First-principles data

compound & symmetry & case & method & surface energy [J/m2] \\
\hline
KSbS$_2$ (001) & C2/c & 11.7 Å thick film & LDA & 0.27 \\